compound & symmetry & case & functional & remark & result & expt. \\
\hline
rock-salt LiBr & Fm-3m & - & PBEsol & - & lattice constant a 5.410 Å; density 3.643 g/cm³; mean distance to the nearest neighbour 2.705 Å; mean distance from Br to its 6 nearest neighbours 2.705 Å & a = 5.5 Å (rock-salt, powder X-ray diffraction), density = 3.46 g/cm³ (theoretical density) \\
NbRuRhAl & P4mm & - & PBEsol & - & lowest optical phonon at the zone centre (negative if imaginary) 135.0 cm⁻¹ & - \\
rhombohedral TlScTe2 & R-3m & temperature: 600, bands: hse06 & Boltzmann transport at a constant relaxation time (r2SCAN's bands fitted to HSE06's, with spin-orbit coupling) & - & Seebeck coefficient without doping at 600 K 136 μV/K & - \\
γ-MgH2 & Pbcn & - & r²SCAN & without LO-TO splitting & highest zone-center phonon 1500 cm⁻¹ & - \\